First-principles data

formula  case  functional  lowest energy found relative to the nearest pair (charge -1, 3.96 Å apart) [eV]  lowest energy found relative to the nearest pair (charge -1, 4.6 Å apart) [eV]  lowest energy found relative to the nearest pair (charge -1, 5.06 Å apart) [eV]
2H-WS2  C_S-Re_W pair  DFT (r2SCAN)  0.32  0.78  0.27